First-principles data

Calculations on Zn4Te3S [Cm] (+1% uniaxial strain along [010]) with PBEsol yield a maximum distance from S to its first-shell neighbors of 2.454 Å and an average Poisson strain of -0.285 %. With PBEsol, we obtain for tetragonal TiZrMo2N4 [P4mm, #99] a D(E) averaged from about 0.2 eV below to about 0.2 eV above EF of 0.619 states/eV per atom. With HSE06, we obtain for rhombohedral Sn2Tl2Te3 [R-3m, #166] a theoretical E_gap of 0.32 eV. Calculations on scheelite-type Mo2LaNaO8 [I-4, #82] with HSE06 yield a theoretical minimum direct band gap of 5.05 eV. With PET-MAD-S 1.6 (machine-learned potential), we obtain for rhombohedral WVCO [R3m, #160] a lowest zone-center optical phonon frequency (negative if imaginary) of 159.0 cm-1. With optB88-vdW, we obtain for a two-dimensional crystal of rhombohedral GST124 [R3m, #160] (1 layer) a cleavage energy of 0.40 J m-2. Calculations on tetragonal CdSbAlS4 [I-4, #82] with PBEsol yield a mass density of 3.761 g cm⁻³, an average distance from each atom to its closest neighbor of 2.362 Å, a lattice parameter a of 5.478 Å, a cell length c of 11.46 Å and an avg. NN distance at the Al site (4 neighbors) of 2.269 Å. Calculations on hexagonal MoVFeO7 [P63, #173] with r2SCAN+U yield a theoretical minimum direct band gap of 2.75 eV. Calculations on orthorhombic RbSbClF5 [Cmcm, #63] (window: 120 400) with PBEsol yield a Raman shift of the strongest line from 120 to 400 cm⁻¹ of 362 cm-1, a differential Raman cross-section per unit volume of the most intense peak between 120 and 400 cm⁻¹ of 50.0 10⁻⁹ per cm and steradian, a total Raman scattering efficiency in the 120–400 cm⁻¹ range (excluding LO modes) of 104.0 10⁻⁹ per cm and steradian, a Raman area ratio A_peak/A_total (strongest peak within 120–400 cm⁻¹ over full spectrum) of 23 % and a maximum phonon frequency ω_max at the Gamma point (no NAC) of 623 cm-1. With PBE, we obtain for antifluorite lithium selenide [Fm-3m, #225] (at 3 GPa) an effective mass of electrons of 0.36 m₀. Calculations on tetragonal Pt3LaSi [P4mm, #99] with r2SCAN yield a mismatch between the occupied Pt d states and those of Cu of 0.84 eV. With r2SCAN, we obtain for orthorhombic FeMgH4 [Cmcm, #63] a theoretical E_gap of 1.06 eV.